Calculated properties

Calculations on Na2CdSiO4 (I-4) with r²SCAN shifted to the HSE06 gap yield a refractive index at 589 nm (across c) of 1.65 and a refractive index at 589 nm (along c) of 1.68.
With PET-MAD-S 1.6 (machine-learned potential), we obtain for NbZrW (Imma) a volume of 19 Å³ per atom.
With LDA, we obtain for Co2CuAl3 (P4/mmm) (biaxially strained by +0.75% in the (100) plane) a density of states within about 0.2 eV of the Fermi level of 0.415 states/eV per atom, an energy relative to the unstrained cell of 1.178 meV/atom and a mean in-plane stress, positive in tension of 2.125 GPa.
With r2SCAN, we obtain for Ti2Pd2GaBi (I-42d) a rms displacement along one axis at 0 K (Ti) of 0.043 Å, a rms displacement along one axis at 0 K (Pd) of 0.036 Å, a rms displacement along one axis at 0 K (Ga) of 0.042 Å and a rms displacement along one axis at 0 K (Bi) of 0.030 Å.
Calculations on In2GeSe4 (C2/m) with HSE06 + spin-orbit coupling yield a undoped Seebeck coefficient with scattering by density of states (300 K) of -503 μV/K, a undoped Seebeck coefficient with scattering by density of states (600 K) of -197 μV/K and a undoped Seebeck coefficient with scattering by density of states (900 K) of -137 μV/K.
Calculations on SrPa2S6 (P-31m) with r²SCAN+rVV10 yield an energy of formation of -1.9 eV per atom.
With r²SCAN shifted to the HSE06 gap, we obtain for Rb2AcNpO6 (Fm-3m) an onset of direct absorption at 10 per μm of 4.36 eV, a direct absorption at 589 nm of 0.00 per μm and an efficiency of an ideal solar cell 0.5 μm thick by direct absorption of 0.2 %.
Calculations on IrPt2Al2 (P-3m1) (at p = 5 GPa) with vdW-DF-cx yield a density of states within about 0.2 eV of the Fermi level of 0.240 states/eV per atom.